{"compound": "antifluorite disodium telluride", "method": "r²SCAN+D4", "volume of the unit cell (Z = 4) [Å³]": 382.7}